DFT results

compound; space group; functional; remark; result
Ba₁₅CaO₄F₂₄; Cm, monoclinic; PBE0; -; "unit cell volume 1855 Å³; number of atoms in the cell 88"
CsGeSb; P6₃mc, hexagonal; TPSS; -; unit cell volume (6 atoms) 222.8 Å³
ThIr₅; P6/mmm, hexagonal; r²SCAN+rVV10; -; "unit cell volume 104.7 Å³; number of formula units Z 1"
Ce3NdSm4N8; R-3m; r²SCAN; -; "unit cell volume (hexagonal axes, 48 atoms) 781.9 Å³; volume per atom 16.29 Å³"
In₄N₂PAs; P3m1, trigonal; PET-OMat-S (machine-learned potential); -; "unit cell volume 172.5 Å³; number of formula units Z 1; volume per atom 21.56 Å³"
Nb2VMo2ReAl2; C2; r²SCAN; -; "unit cell volume 246.4 Å³; number of formula units Z 2"
BaSb2Te4; R-3m; optB86b-vdW; -; "unit cell volume (hexagonal axes) 741.8 Å³; number of atoms in the cell 21"
Ac₂O₂Te; I4/mmm, tetragonal; r²SCAN+rVV10; -; "unit cell volume (Z = 2) 243.3 Å³; volume per atom 24.33 Å³"
Ti₄Mn₆GeSi; P-3m1, trigonal; r²SCAN; -; unit cell volume (12 atoms) 166.0 Å³
Cu4ZrS4; I-42m; MACE-MPA-0 (machine-learned potential); -; unit cell volume (18 atoms) 336.4 Å³
ZrTaHf₆; Amm2, orthorhombic; GGA-PBEsol; -; "unit cell volume 338.6 Å³; number of formula units Z 2; volume per atom 21.16 Å³"
Dy₂Ru₃Ga₉; Cmcm, orthorhombic; r²SCAN; -; unit cell volume (Z = 4) 925.1 Å³
HfO2; P42/nmc; DFT-LDA; -; "unit cell volume (6 atoms) 63.87 Å³; volume per atom 10.64 Å³"
In₂P₂S₂Te₅Se; P1, triclinic; r²SCAN; -; "unit cell volume 393.0 Å³; number of atoms in the cell 12"
Y₄SeS₃Te₂; C2, monoclinic; GGA-PBEsol; -; unit cell volume (20 atoms) 591.5 Å³
RhPt₉Al₂; P4/mmm, tetragonal; r²SCAN; -; "unit cell volume 178.1 Å³; number of atoms in the cell 12; volume per atom 14.84 Å³"
NbGeSi₂O₈; Pm, monoclinic; r²SCAN; -; "unit cell volume 109.2 Å³; number of formula units Z 1"
Li2ZrF6; P42/mnm; r²SCAN; -; "unit cell volume (Z = 2) 207.2 Å³; volume per atom 11.51 Å³"
Al₅Sb₃Te₃; Pmm2, orthorhombic; r²SCAN+rVV10; -; unit cell volume (11 atoms) 336.4 Å³
Sr2Ir2GaGe; P4mm; GGA-PBEsol; -; "unit cell volume (6 atoms) 136.0 Å³; volume per atom 22.67 Å³"
NpPuAs₂; R-3m, rhombohedral; r²SCAN; -; "unit cell volume (hexagonal axes) 317.0 Å³; number of atoms in the cell 12"
TaMoCo₅Pt; C2, monoclinic; r²SCAN; doubtful; "unit cell volume 594.7 Å³; number of atoms in the cell 48"
HfZrO₄; P-4m2, tetragonal; MACE-MPA-0+D3(BJ) (machine-learned potential); -; "unit cell volume 67.85 Å³; number of atoms in the cell 6; volume per atom 11.31 Å³"
V₃Cr; P4/mmm, tetragonal; GGA-PBEsol; -; unit cell volume (Z = 1) 49.68 Å³